{"formula": "BaCdAs2O7", "sg": "#2", "xc": "r2SCAN", "conduction-band Fröhlich electron–phonon coupling constant": 2.64, "conduction-band polaron binding energy [meV]": 111, "electron polaron effective mass [m_0]": 0.70, "hole–LO-phonon Fröhlich coupling α_h": 7.68, "effective LO phonon energy ħω_LO [meV]": 40}
{"formula": "MgSbAsO6", "sg": "#163", "xc": "r2SCAN", "conduction-band Fröhlich electron–phonon coupling constant": 1.50, "conduction-band polaron binding energy [meV]": 117, "electron polaron effective mass [m_0]": 0.47, "effective LO phonon energy ħω_LO [meV]": 77}
{"formula": "Al2AsP", "sg": "#115", "xc": "r2SCAN", "conduction-band Fröhlich electron–phonon coupling constant": 0.239, "conduction-band polaron binding energy [meV]": 13, "electron polaron effective mass [m_0]": 0.32, "hole–LO-phonon Fröhlich coupling α_h": 0.353, "polaron binding energy E_p (holes) [meV]": 20, "polaron mass for holes [m_0]": 0.57}
{"formula": "SrS3", "sg": "P-421m", "xc": "r2SCAN", "conduction-band Fröhlich electron–phonon coupling constant": 2.25, "conduction-band polaron binding energy [meV]": 53, "hole–LO-phonon Fröhlich coupling α_h": 4.35, "polaron binding energy E_p (holes) [meV]": 105, "effective LO phonon energy ħω_LO [meV]": 23}